Computed values

| Compound | Space group | System | Functional | Remark | Result |
|---|---|---|---|---|---|
| orthorhombic BaNi₂P₄ | - | n-type conduction | HSE06 + SOC | - | Seebeck coefficient at 600 K and a carrier concentration of 1e+18 cm⁻³ 12 μV K⁻¹; Seebeck coefficient at 600 K and a carrier concentration of 1e+19 cm⁻³ 12 μV K⁻¹; Seebeck coefficient at 600 K and a carrier concentration of 1e+20 cm⁻³ 12 μV K⁻¹; Seebeck coefficient at 600 K and a carrier concentration of 1e+21 cm⁻³ 11 μV K⁻¹ |
| monoclinic Na₂NpHfN₄ | #10 | - | DFT (r2SCAN) | - | formation energy -1.23 eV per atom |
| monoclinic YS₂ | #14 | - | DFT (r2SCAN) | - | stiffness matrix element C46 2.0 GPa |
| tetragonal MgCu₂F₁₂ | #115 | pressure: 0.5 GPa | r²SCAN+D3(BJ) | - | mean atomic volume 12.5 Å3/atom |
| Fe6Be2H | Fm-3m | - | DFT (r2SCAN) | - | theoretical band gap 0.00 eV |
| monoclinic Sr₂ScSbO₆ | #14 | V_O center, Wyckoff position 4e at (0.31, 0.23, 0.03) | DD-RSH-CAM | further charges may be stable | (2+/+) defect level above the top of the valence band 3.71 eV; (2+/+) defect level below the bottom of the conduction band 3.62 eV; (+/0) defect level above the top of the valence band 3.78 eV; (+/0) defect level below the bottom of the conduction band 3.55 eV |
| Hf2TiIr3 | Immm | - | DFT (r2SCAN) | - | Ti quadrupolar coupling constant CQ (absolute value) 12.0 MHz; max. NQR freq. (Ti) 2.40 MHz |
| orthorhombic ZnSiN₂(010)/cubic BeSe(100) junction | - | - | r²SCAN+rVV10 | - | work of separation (WoS) 2.18 J/m2; shortest interfacial contact distance 1.59 Å; interface dipole Δ 0.20 eV |
| orthorhombic Ba₂SrY₃Ag₃In₃ | #44 | - | DFT-PBEsol | - | formation energy -0.26 eV per atom |
| Ti2Mo2N3 | C2/m | - | SOGGA | - | formation energy -1.20 eV per atom |
| Zr3TiZn8 | P3m1 | - | DFT (r2SCAN) | - | main component Vzz of the EFG tensor at Ti -0.15 ×10²¹ V/m²; ηQ(Ti) 0.00; Ti quadrupolar coupling constant CQ (absolute value) 0.908 MHz; max. NQR freq. (Ti) 0.195 MHz |
| orthorhombic CaB₅O₇F₃ | #36 | n-type conduction | r²SCAN + SOC | - | maximum PF/τ at 300 K 3.3 ×10¹⁰ W/(m K² s); maximum PF/τ at 600 K 9.0 ×10¹⁰ W/(m K² s); maximum PF/τ at 900 K 14 ×10¹⁰ W/(m K² s) |
| HfZrO4 | Pc | F on O's site next to W on Hf's site, an ordered alloy | hybrid DFT (HSE06) | - | (3+/2+) defect level above the top of the valence band 2.88 eV; (3+/2+) defect level below the bottom of the conduction band 2.70 eV; (2+/+) defect level above the top of the valence band 3.20 eV; (2+/+) defect level below the bottom of the conduction band 2.39 eV; (+/0) defect level above the top of the valence band 4.41 eV; (+/0) defect level below the bottom of the conduction band 1.17 eV |
| BaSr2As4 | Fdd2 | holes | r²SCAN + SOC | The undoped crystal's own electrons and holes change the coefficient by 10 μV/K or more up to 10¹⁸ per cm³ at 600 K and up to 10¹⁹ at 900 K, and the second set's often at heavier doping and lower temperature too. Those values, of which some even have their sign reversed, hang on the gap, and on giving electrons and holes the same relaxation time. r2SCAN usually makes a gap too narrow. HSE06 gives these bands a gap of 1.11 eV | Seebeck coefficient at 600 K and a carrier concentration of 1e+18 cm⁻³ 687 μV K⁻¹; Seebeck coefficient at 600 K and a carrier concentration of 1e+19 cm⁻³ 527 μV K⁻¹; Seebeck coefficient at 600 K and a carrier concentration of 1e+20 cm⁻³ 330 μV K⁻¹; Seebeck coefficient at 600 K and a carrier concentration of 1e+21 cm⁻³ 139 μV K⁻¹ |
| orthorhombic Cu₂SiS₃ | #44 | - | DFT (r2SCAN) | without LO-TO splitting | highest Γ-point phonon frequency 557 cm^-1 |
| orthorhombic LaMg₁₀Zn₂ | #69 | - | DFT (r2SCAN) | - | main component Vzz of the EFG tensor at La -2.16 ×10²¹ V/m²; ηQ(La) 0.68; La quadrupolar coupling constant CQ (absolute value) 10.7 MHz; max. NQR freq. (La) 2.19 MHz; main component Vzz of the EFG tensor at Zn -1.72 ×10²¹ V/m²; ηQ(Zn) 0.06 |